Calculated properties

With r²SCAN, we obtain for La2SSeH2 [P-3m1, no. 164] a low-frequency dielectric constant of 15.
Calculations on HfVGa [Imma, no. 74] with r²SCAN yield a volume scaling exponent of the magnetic moment of 2.72 and a bulk modulus of elasticity of 120 GPa.